At the r2SCAN+rVV10 level, Cr1 Pt2 Se6 [C2/m] shows a Cr-site μ_spin magnitude (incl. SOC) of 2.82 Bohr magnetons and a net spin moment with SOC of 2.65 μB per formula unit.
According to DFT (r2SCAN), Pd1 Pu1 Sn1 [P63/mmc] has a Pu-site μ_spin magnitude (incl. SOC) of 4.86 Bohr magnetons.
At the r2SCAN+rVV10 level, In3 La2 Np1 Te6 [C2/m] shows a Np-site μ_spin magnitude (incl. SOC) of 3.71 Bohr magnetons.
At the DFT (r2SCAN) level, Cu1 Fe2 Pt1 [P4/mmm] shows a Fe-site μ_spin magnitude (incl. SOC) of 3.09 Bohr magnetons, a Pt-site μ_spin magnitude (incl. SOC) of 0.35 Bohr magnetons and a net spin moment with SOC of 6.43 μB per formula unit.
At the DFT (r2SCAN) level, Sr2PdAmO6 [P21/c] shows an Am-site μ_spin magnitude (incl. SOC) of 4.23 Bohr magnetons and a net spin moment with SOC of 4.83 μB per formula unit.
According to DFT (r2SCAN), Al1 Mn1 Pt2 [I4/mmm] has a Mn-site μ_spin magnitude (incl. SOC) of 4.00 Bohr magnetons.
At the r2SCAN+U+rVV10 level, CrI2Cl [C2/m] shows a Cr-site μ_spin magnitude (incl. SOC) of 2.93 Bohr magnetons and a net spin moment with SOC of 3.01 μB per formula unit.
At the r2SCAN+U level, Br6 Ca1 Cs1 Pu1 [P-31c] shows a Pu-site μ_spin magnitude (incl. SOC) of 4.65 Bohr magnetons and a net spin moment with SOC of 4.86 μB per formula unit.
At the r2SCAN+U level, Au2 F8 Fe1 [P21/c] shows a Fe-site μ_spin magnitude (incl. SOC) of 3.99 Bohr magnetons, an Au-site μ_spin magnitude (incl. SOC) of 0.21 Bohr magnetons and a net spin moment with SOC of 4.02 μB per formula unit.
According to DFT (r2SCAN), Co1 Fe2 Pd1 Pt4 [P4mm] has a Fe-site μ_spin magnitude (incl. SOC) of 3.28 Bohr magnetons, a Co-site μ_spin magnitude (incl. SOC) of 2.21 Bohr magnetons, a Pd-site μ_spin magnitude (incl. SOC) of 0.17 Bohr magnetons, a Pt-site μ_spin magnitude (incl. SOC) of 0.36 Bohr magnetons and a net spin moment with SOC of 9.96 μB per formula unit.
According to DFT (r2SCAN), GaV4Te4Se4 [F-43m] has a V-site μ_spin magnitude (incl. SOC) of 1.33 Bohr magnetons and a net spin moment with SOC of 5.03 μB per formula unit.
At the r2SCAN+U level, Br2 Cu2 O5 Te2 [P-4] shows a Cu-site μ_spin magnitude (incl. SOC) of 0.65 Bohr magnetons.
At the r2SCAN+U level, Cl8 Cu1 Mn2 Sn1 [P2/m] shows a Cu-site μ_spin magnitude (incl. SOC) of 0.50 Bohr magnetons, a Mn-site μ_spin magnitude (incl. SOC) of 4.45 Bohr magnetons and a net spin moment with SOC of 9.00 μB per formula unit.
At the r2SCAN+U level, Cl6 Cs1 Pu2 [C2/m] shows a Pu-site μ_spin magnitude (incl. SOC) of 4.96 Bohr magnetons and a net spin moment with SOC of 10.72 μB per formula unit.
At the DFT (r2SCAN) level, K2 Ni2 Pu1 S4 [C2/m] shows a Ni-site μ_spin magnitude (incl. SOC) of 1.03 Bohr magnetons, a Pu-site μ_spin magnitude (incl. SOC) of 4.23 Bohr magnetons and a S-site μ_spin magnitude (incl. SOC) of 0.12 Bohr magnetons.
At the DFT (r2SCAN) level, Ag1 Au1 Ga1 Mn1 [P-4m2] shows a Mn-site μ_spin magnitude (incl. SOC) of 4.16 Bohr magnetons.